{"formula": "WMo2O6", "sg": "P42/mnm", "xc": "r2SCAN+U", "formation enthalpy [eV atom⁻¹]": -2.10}
{"formula": "NaMn3O6", "sg": "C2/m", "xc": "SOGGA", "remark": "doubtful: it includes the strain energy of another functional's geometry", "formation enthalpy [eV atom⁻¹]": -1.78}